crystal	symmetry	method	formation energy relative to the convex hull [meV/atom]	crystal binding energy relative to isolated atoms [eV/atom]	density of states at the Fermi energy [per eV per atom]	bare Sommerfeld coefficient [mJ/(mol K²)]	D_calc [g cm⁻³]	formation enthalpy with spin-orbit coupling [eV/atom]
Sr3Sn2Bi4	C2/c, No. 15	r²SCAN+rVV10	82	3.17	0.11	2.25	6.85	-0.613